{"formula": "MoO3", "sg": "Pna21", "xc": "r2SCAN", "band edge's slope at 300 K (valence edge at a fixed lattice) [meV/K]": 0.59, "band edge's zero point shift (valence edge at a fixed lattice) [meV]": 310, "band edge's shift at 300 K (valence edge at a fixed lattice) [meV]": 426}
{"formula": "CaO2", "sg": "C2/c", "case": "electrons", "xc": "r2SCAN + spin-orbit coupling", "highest power factor over relaxation time (300 K) [×10¹⁰ W/(m K² s)]": 100, "highest power factor over relaxation time (600 K) [×10¹⁰ W/(m K² s)]": 150, "highest power factor over relaxation time (900 K) [×10¹⁰ W/(m K² s)]": 180}
{"formula": "monoclinic Mn5P4Ti3", "sg": "Pm, No. 6", "xc": "r2SCAN", "resistivity times mean free path along worst axis [×10⁻¹⁶ Ω m²]": 32.7, "spin polarisation of current [%]": -22}
{"formula": "Cd2GeSiAs4", "sg": "I-4", "case": "holes", "xc": "HSE06 + spin-orbit coupling", "Seebeck coefficient at 900 K (doping 1e+18 per cm³) [μV/K]": 615, "Seebeck coefficient at 900 K (doping 1e+19 per cm³) [μV/K]": 423, "Seebeck coefficient at 900 K (doping 1e+20 per cm³) [μV/K]": 246, "Seebeck coefficient at 900 K (doping 1e+21 per cm³) [μV/K]": 112}
{"formula": "cubic SrO(100)/orthorhombic Gd3NbO7(010)", "xc": "r2SCAN+rVV10 with HSE06 band edges", "remark": "4f levels left out", "valence offset (film less substrate) [eV]": 0.17, "conduction offset (film less substrate) [eV]": 0.68}
{"formula": "Ca5YS6", "sg": "C2/m", "xc": "r2SCAN", "elastic constant (C11) [GPa]": 126, "elastic constant (C12) [GPa]": 32.7, "elastic constant (C13) [GPa]": 42.0, "elastic constant (C22) [GPa]": 127, "elastic constant (C23) [GPa]": 42.3, "elastic constant (C33) [GPa]": 117}
{"formula": "orthorhombic BrCl5Rb2", "sg": "Pmc2_1, No. 26", "xc": "r2SCAN+rVV10", "volume [Å³/atom]": 29.6}
{"formula": "monoclinic I3NbO", "sg": "C2, No. 5", "xc": "r2SCAN + spin-orbit coupling", "remark": "The undoped crystal's own electrons and holes change the coefficient by 10 μV/K or more up to 10¹⁹ per cm³ at 900 K, and the second set's often at heavier doping and lower temperature too. Those values hang on the gap, and on giving electrons and holes the same relaxation time. r2SCAN usually makes a gap too narrow. HSE06 gives these bands a gap of 1.42 eV", "undoped conductivity over relaxation time (best conducting, 600 K) [×10¹⁸ per Ω m s]": 0.0046, "undoped conductivity over relaxation time (best conducting, 900 K) [×10¹⁸ per Ω m s]": 0.14, "undoped conductivity over relaxation time (second, 600 K) [×10¹⁸ per Ω m s]": 0.0011, "undoped conductivity over relaxation time (second, 900 K) [×10¹⁸ per Ω m s]": 0.027, "undoped conductivity over relaxation time (third, 600 K) [×10¹⁸ per Ω m s]": 0.00041, "undoped conductivity over relaxation time (third, 900 K) [×10¹⁸ per Ω m s]": 0.013}